According to r2SCAN + spin-orbit coupling, n-type conduction in H6 In1 N1 O6 P2 [P6₃mc, #186] has a maximum S²σ/τ at 300 K for abs(S) ≥ 100 μV/K of 4.4 ×10¹⁰ W/(m K² s).

According to HSE06 + spin-orbit coupling, holes in yttrium diselenide (YSe₂) [P2₁/c, #14] has a peak τ-scaled power factor σS²/τ at 300 K of 36 ×10¹⁰ W/(m K² s), a peak τ-scaled power factor σS²/τ at 600 K of 68 ×10¹⁰ W/(m K² s) and a peak τ-scaled power factor σS²/τ at 900 K of 95 ×10¹⁰ W/(m K² s).

At the HSE06 + spin-orbit coupling level, holes in CdAsP [I212121] shows a peak τ-scaled power factor σS²/τ at 300 K of 10 ×10¹⁰ W/(m K² s), a peak τ-scaled power factor σS²/τ at 600 K of 27 ×10¹⁰ W/(m K² s) and a peak τ-scaled power factor σS²/τ at 900 K of 44 ×10¹⁰ W/(m K² s).

At the r2SCAN + spin-orbit coupling level, electrons in Na2Pd(SeO4)2 [P-1] (remark: The electrons are so heavy that they may hop rather than move in bands, which the calculation assumes) shows a peak τ-scaled power factor σS²/τ at 300 K of 8.9 ×10¹⁰ W/(m K² s), a peak τ-scaled power factor σS²/τ at 600 K of 12 ×10¹⁰ W/(m K² s) and a peak τ-scaled power factor σS²/τ at 900 K of 12 ×10¹⁰ W/(m K² s).

At the HSE06 + spin-orbit coupling level, n-type conduction in Bi2 Ca1 F12 [P1̄, #2] shows a peak τ-scaled power factor σS²/τ at 300 K of 4.1 ×10¹⁰ W/(m K² s), a peak τ-scaled power factor σS²/τ at 600 K of 9.5 ×10¹⁰ W/(m K² s) and a peak τ-scaled power factor σS²/τ at 900 K of 13 ×10¹⁰ W/(m K² s).

At the HSE06 + spin-orbit coupling level, holes in In1 Mg2 O6 Sb1 [R3, #146] shows a peak τ-scaled power factor σS²/τ at 300 K of 29 ×10¹⁰ W/(m K² s), a peak τ-scaled power factor σS²/τ at 600 K of 31 ×10¹⁰ W/(m K² s) and a peak τ-scaled power factor σS²/τ at 900 K of 29 ×10¹⁰ W/(m K² s).

According to HSE06 + spin-orbit coupling, n-type conduction in Ca4 Nb2 O9 [P2₁/c, #14] has a peak τ-scaled power factor σS²/τ at 300 K of 10 ×10¹⁰ W/(m K² s), a peak τ-scaled power factor σS²/τ at 600 K of 18 ×10¹⁰ W/(m K² s) and a peak τ-scaled power factor σS²/τ at 900 K of 21 ×10¹⁰ W/(m K² s).

At the r2SCAN + spin-orbit coupling level, holes in Cd1 N2 Si1 [Pna2₁, #33] shows a peak τ-scaled power factor σS²/τ at 300 K of 14 ×10¹⁰ W/(m K² s), a peak τ-scaled power factor σS²/τ at 600 K of 38 ×10¹⁰ W/(m K² s) and a peak τ-scaled power factor σS²/τ at 900 K of 55 ×10¹⁰ W/(m K² s).

At the HSE06 + spin-orbit coupling level, n-type conduction in Al1 O5 Sc1 Sr2 [Ima2, #46] shows a peak τ-scaled power factor σS²/τ at 300 K of 3.0 ×10¹⁰ W/(m K² s), a peak τ-scaled power factor σS²/τ at 600 K of 8.0 ×10¹⁰ W/(m K² s) and a peak τ-scaled power factor σS²/τ at 900 K of 14 ×10¹⁰ W/(m K² s).

According to r2SCAN + spin-orbit coupling, holes in Ag1 La2 O1 P2 [C2/m, #12] (remark: The undoped crystal's own electrons and holes change the coefficient by 10 μV/K or more up to 10¹⁹ per cm³ at 600 K and up to 10²⁰ at 900 K, and the second set's often at heavier doping and lower temperature too. Those values hang on the gap, and on giving electrons and holes the same relaxation time. r2SCAN usually makes a gap too narrow. HSE06 gives these bands a gap of 0.57 eV) has a peak τ-scaled power factor σS²/τ at 300 K of 6.6 ×10¹⁰ W/(m K² s), a peak τ-scaled power factor σS²/τ at 600 K of 15 ×10¹⁰ W/(m K² s) and a peak τ-scaled power factor σS²/τ at 900 K of 23 ×10¹⁰ W/(m K² s).

At the r2SCAN + spin-orbit coupling level, holes in Hg2 S3 Zn1 [P3m1, #156] (remark: The undoped crystal's own electrons and holes change the coefficient by 10 μV/K or more up to 10¹⁹ per cm³ at 600 K and up to 10¹⁹ at 900 K, and the second set's often at heavier doping and lower temperature too. Those values, of which some even have their sign reversed, hang on the gap, and on giving electrons and holes the same relaxation time. r2SCAN usually makes a gap too narrow. HSE06 gives these bands a gap of 0.97 eV) shows a peak τ-scaled power factor σS²/τ at 300 K of 9.2 ×10¹⁰ W/(m K² s), a peak τ-scaled power factor σS²/τ at 600 K of 20 ×10¹⁰ W/(m K² s) and a peak τ-scaled power factor σS²/τ at 900 K of 33 ×10¹⁰ W/(m K² s).

According to r2SCAN + spin-orbit coupling, holes in Nd1 Se2 Tl1 [R3̄m, #166] has a peak τ-scaled power factor σS²/τ at 300 K of 2.2 ×10¹⁰ W/(m K² s), a peak τ-scaled power factor σS²/τ at 600 K of 6.2 ×10¹⁰ W/(m K² s) and a peak τ-scaled power factor σS²/τ at 900 K of 13 ×10¹⁰ W/(m K² s).

According to HSE06 + spin-orbit coupling, holes in gallium sesquitelluride (Ga₂Te₃) [Cc, #9] has a maximum S²σ/τ at 300 K for abs(S) ≥ 100 μV/K of 3.4 ×10¹⁰ W/(m K² s) and a maximum S²σ/τ at 600 K for abs(S) ≥ 100 μV/K of 13 ×10¹⁰ W/(m K² s).

According to HSE06 + spin-orbit coupling, holes in Ag2 Se3 Si1 [P2₁/c, #14] has a peak τ-scaled power factor σS²/τ at 300 K of 10 ×10¹⁰ W/(m K² s), a peak τ-scaled power factor σS²/τ at 600 K of 16 ×10¹⁰ W/(m K² s) and a peak τ-scaled power factor σS²/τ at 900 K of 18 ×10¹⁰ W/(m K² s).

According to r2SCAN + spin-orbit coupling, electrons in PtAs2 [Pa-3] (remark: The undoped crystal's own electrons and holes change the coefficient by 10 μV/K or more up to 10¹⁸ per cm³ at 600 K and up to 10¹⁹ at 900 K, and the second set's often at heavier doping and lower temperature too. Those values hang on the gap, and on giving electrons and holes the same relaxation time. r2SCAN usually makes a gap too narrow. HSE06 gives these bands a gap of 0.64 eV) has a maximum S²σ/τ at 300 K for abs(S) ≥ 100 μV/K of 5.9 ×10¹⁰ W/(m K² s) and a maximum S²σ/τ at 600 K for abs(S) ≥ 100 μV/K of 23 ×10¹⁰ W/(m K² s).

At the HSE06 + spin-orbit coupling level, holes in Ba2CuScO4 [P4/mmm] shows a peak τ-scaled power factor σS²/τ at 300 K of 30 ×10¹⁰ W/(m K² s), a peak τ-scaled power factor σS²/τ at 600 K of 42 ×10¹⁰ W/(m K² s) and a peak τ-scaled power factor σS²/τ at 900 K of 44 ×10¹⁰ W/(m K² s).